Calculated properties

Q: What does DD-RSH-CAM give for a S vacancy (V_S) in ordered CuAlSe1.5S0.5 in No. 5?
A: The (2+/0) transition level above the valence band is 0.84 eV, the (2+/0) transition level below the conduction band is 2.36 eV, the (0/-) acceptor level above the valence band is 2.22 eV, the (0/-) acceptor level below the conduction band is 0.99 eV, the (-/2-) double acceptor level above the valence band is 2.80 eV and the (-/2-) double acceptor level below the conduction band is 0.41 eV.

Task: estimate the r2SCAN result for H on O's site in amorphous La2O3 (mean over sites) (remark: the same calculation in HSE06 failed its lab check; a learned potential made the glass).
Answer: (+/0) donor level above the valence band 3.43 eV, (0/-) acceptor level above the valence band 3.30 eV and (+/-) transition level above the valence band 3.37 eV

Q: What does r2SCAN with HSE06 band edges give for La on Ba's site in Ba2CaPd3O6 in Fmmm (site 8f at 0.25 0.25 0.25) (remark: further charges may be stable)?
A: The (+/0) donor level above the valence band is 1.98 eV and the (+/0) donor level below the conduction band is 1.08 eV.

Q: What does HSE06 give for Al on C's site next to a vacancy of C in C in Fd-3m?
A: The (+/0) donor level above the valence band is 0.50 eV, the (+/0) donor level below the conduction band is 4.80 eV, the (0/-) acceptor level above the valence band is 1.31 eV, the (0/-) acceptor level below the conduction band is 4.00 eV, the (-/2-) double acceptor level above the valence band is 2.84 eV and the (-/2-) double acceptor level below the conduction band is 2.47 eV.

Q: What does r2SCAN give for a F interstitial (F_i) in SrTiO3 glass (site-averaged) (remark: the same calculation in HSE06 failed its lab check; a learned potential made the glass)?
A: The (0/-) acceptor level above the valence band is 0.39 eV.

Q: What does HSE06 give for Mn on the Mo site (Mn_Mo) in alpha-dibismuth trimolybdenum dodecaoxide (on the 4e position, fractional coordinates 0.26, 0.13, 0.8)?
A: The (+/0) donor level above the valence band is 0.72 eV, the (+/0) donor level below the conduction band is 2.96 eV, the (0/-) acceptor level above the valence band is 1.17 eV, the (0/-) acceptor level below the conduction band is 2.51 eV, the (-/2-) double acceptor level above the valence band is 2.00 eV and the (-/2-) double acceptor level below the conduction band is 1.68 eV.

Task: estimate the r2SCAN+rVV10 with HSE06 band edges result for Al on Ge's site in MgCdGe2As4 in I-4 (site 2b at 0 0 0.5).
Answer: (0/-) acceptor level above the valence band 0.02 eV and (0/-) acceptor level below the conduction band 1.09 eV

Task: estimate the DD-RSH-CAM result for S on the F site (S_F) in BiAgF4 in No. 123.
Answer: (0/-) acceptor level above the valence band 3.12 eV and (0/-) acceptor level below the conduction band 2.98 eV

Q: What does r2SCAN+rVV10 with HSE06 band edges give for F on the S site (F_S) in orpiment (arsenic(III) sulfide) (on the 4e position, fractional coordinates 0.06, 0.71, 0.12)?
A: The (+/0) donor level above the valence band is 1.30 eV, the (+/0) donor level below the conduction band is 1.43 eV, the (0/-) acceptor level above the valence band is 1.92 eV and the (0/-) acceptor level below the conduction band is 0.80 eV.

Q: What does HSE06 give for Al on the Si site (Al_Si) in y-yttrium pyrosilicate (on the 2e position, fractional coordinates 0.15, 0.25, 0.57) (remark: further charges may be stable)?
A: The (0/-) acceptor level above the valence band is 0.98 eV and the (0/-) acceptor level below the conduction band is 6.09 eV.

Task: estimate the DD-RSH-CAM result for Cu vacancy in LaCuOS in P4/nmm.
Answer: (0/-) acceptor level above the valence band 0.04 eV and (0/-) acceptor level below the conduction band 3.50 eV

Q: What does r2SCAN+rVV10 with HSE06 band edges give for a Na-on-Hg antisite defect (Na_Hg) in HgNa4P2 in No. 166 (remark: further charges may be stable)?
A: The (0/-) acceptor level above the valence band is 0.66 eV and the (0/-) acceptor level below the conduction band is 0.92 eV.